DFT results

AlFeNiTi in F-43m, no. 216, (001) plane strained biaxially by +1.5% | HSE06 hybrid DFT (remark: doubtful) | net moment 0.25 μB per atom
La4Pd3Zn in Pmm2, no. 25 | r2SCAN meta-GGA | net moment 0.00 μB per atom
hcp Y in P63/mmc, no. 194 | LAK | net moment 0.74 μB per atom
GdLuO4 in Cm, no. 8 | HSE06 hybrid DFT | net moment 1.17 μB per atom
HfScZn4 in F-43m, no. 216 | r2SCAN meta-GGA | net moment 0.30 μB per atom
Co2Fe3Mn2, (110) slab, ≈11-Å-thick layer with the outermost Co substituted by Ni, indices in the ordered crystal's lattice basis | EV93 | net moment 1.94 μB per atom
AuO6Pd2Zn in Cmmm, no. 65 | r2SCAN meta-GGA | net moment 0.00 μB per atom
Se6Ti2W in P-31m, no. 162 | TM | net moment 0.20 μB per atom
BrGe2 in P-3m1, no. 164 | rev-vdW-DF2 | net moment 0.00 μB per atom
TiV2MoO6 in R3, -2.4% biaxial strain in the (11-20) plane | r²SCAN+rVV10 (remark: doubtful) | net moment 0.20 μB per atom
BaBiHgKO6 in I-4m2, no. 119 | r2SCAN meta-GGA | net moment 0.00 μB per atom
Ca2H6Sr in Pnma, no. 62 | r2SCAN meta-GGA | net moment 0.00 μB per atom